{"formula": "Nb3Si2Zr", "sg": "Fmm2", "xc": "PBEsol", "conventional cell volume [Å³]": 398.0, "number of atoms in the cell": 24}
{"formula": "Li3Sc5Se8", "sg": "R-3m", "xc": "r2SCAN", "cell volume (hexagonal axes) [Å³]": 973.4, "number of atoms in the cell": 48}
{"formula": "GeO8Sn3", "sg": "Pmmm", "xc": "rigid-ion Morse (force field)", "unit cell volume [Å³]": 135.8, "number of formula units Z": 1}
{"formula": "Al12CoMn", "sg": "Amm2", "xc": "r2SCAN", "unit cell volume (28 atoms) [Å³]": 415.2, "volume per atom [Å³]": 14.83}
{"formula": "ZrHf2N", "sg": "P4/nmm", "xc": "HSE06", "unit-cell volume [Å³]": 139.8, "number of formula units Z": 2}
{"formula": "O2-type CoLiO2", "xc": "PBEsol", "volume of the conventional unit cell [Å³]": 63.76, "number of atoms in the cell": 8}
{"formula": "InGa2AuP4", "sg": "P-42m", "xc": "r2SCAN", "cell volume [Å³]": 173.5, "number of atoms in the cell": 8, "volume per atom [Å³]": 21.68}
{"formula": "Li2O3W", "sg": "C2/c", "xc": "PET-OMat-S (machine-learned potential)", "remark": "doubtful: it relaxed to a cell whose proportions differ from the given one's by over 8%", "cell volume V [Å³]": 240.1, "number of atoms in the cell": 24}
{"formula": "BaF6Si", "sg": "Fm-3m", "xc": "HSE06", "cell volume (32 atoms) [Å³]": 629.1}
{"formula": "Be2Ir2U", "sg": "I4/mmm", "xc": "r2SCAN", "unit cell volume [Å³]": 146.5, "number of formula units Z": 2, "volume per atom [Å³]": 14.65}
{"formula": "CsPbSnI5", "sg": "Fmmm", "xc": "MACE-MPA-0 (machine-learned potential)", "cell volume V (Z = 8) [Å³]": 2868}
{"formula": "zinc-blende BP", "sg": "F-43m", "xc": "PET-OMat-S (machine-learned potential)", "cell volume V [Å³]": 93.93, "number of formula units Z": 4}
{"formula": "HgPbSe3Zn", "sg": "P3m1", "xc": "PET-OMat-S (machine-learned potential)", "cell volume V [Å³]": 186.6, "number of atoms in the cell": 6, "volume per atom [Å³]": 31.10}
{"formula": "HfPo", "sg": "P63/mmc", "xc": "r2SCAN", "cell volume [Å³]": 101.5, "number of atoms in the cell": 4}
{"formula": "As3Fe10Mg2P", "sg": "C2", "xc": "MACE-MPA-0 (machine-learned potential)", "remark": "doubtful: it relaxed to a cell whose proportions differ from the given one's by over 8%", "cell volume V (32 atoms) [Å³]": 424.1}
{"formula": "LaGe", "sg": "Cmcm", "xc": "PBEsol", "unit cell volume (8 atoms) [Å³]": 207.9}
{"formula": "chalcopyrite AgAlS2", "sg": "I-42d", "xc": "r²SCAN+rVV10", "unit cell volume [Å³]": 335.4, "number of atoms in the cell": 16}
{"formula": "GeScY", "sg": "I4/mmm", "xc": "r2SCAN", "conventional cell volume (Z = 4) [Å³]": 279.0}
{"formula": "F5GaSn", "sg": "C2/c", "xc": "PBEsol", "unit cell volume [Å³]": 415.3, "number of formula units Z": 4}
{"formula": "HfSn3O8", "sg": "P-4m2", "xc": "WC", "cell volume [Å³]": 135.3, "number of formula units Z": 1, "volume per atom [Å³]": 11.27}
{"formula": "F2HLi", "sg": "R-3m", "xc": "PBE", "cell volume (hexagonal axes) [Å³]": 106.7, "number of formula units Z": 3, "volume per atom [Å³]": 8.890}
{"formula": "AlGa4Mg", "sg": "C2/m", "xc": "r2SCAN", "cell volume [Å³]": 217.3, "number of formula units Z": 2, "volume per atom [Å³]": 18.11}
{"formula": "As4Be2GeSi5", "sg": "Cm", "xc": "r2SCAN", "cell volume V (24 atoms) [Å³]": 469.7}
{"formula": "CS4Sc5", "sg": "I4/m", "xc": "r2SCAN", "conventional cell volume (Z = 2) [Å³]": 336.6}
{"formula": "Cu2S3SeSnZn", "sg": "Cc", "xc": "PBEsol", "volume of the conventional unit cell [Å³]": 649.7, "number of atoms in the cell": 32}
{"formula": "GeO8Si2Sn", "sg": "P3", "xc": "SevenNet-0 (machine-learned potential)", "volume of the conventional unit cell [Å³]": 223.8, "number of formula units Z": 1}
{"formula": "Al5Rh4V", "sg": "P4/mmm", "xc": "r2SCAN", "volume of the conventional unit cell (Z = 1) [Å³]": 134.9}
{"formula": "Co2Mn3Ni", "sg": "Cmmm", "xc": "PBEsol", "volume of the conventional unit cell (Z = 2) [Å³]": 136.6}
{"formula": "Bi4Pt4Ti3", "sg": "I-42m", "xc": "PET-OMAD-S (machine-learned potential)", "volume of the conventional unit cell (22 atoms) [Å³]": 495.0, "volume per atom [Å³]": 22.50}
{"formula": "Hg6S6TiV2", "sg": "R-3", "xc": "r2SCAN", "unit-cell volume (hexagonal axes) [Å³]": 998.6, "number of formula units Z": 3}
{"formula": "RhPt8", "sg": "I4/mmm", "xc": "MACE-MPA-0 (machine-learned potential)", "cell volume [Å³]": 279.6, "number of formula units Z": 2}
{"formula": "sulvanite Cu3NbS4", "xc": "PET-MAD-S 1.6 (machine-learned potential)", "conventional cell volume (8 atoms) [Å³]": 166.3}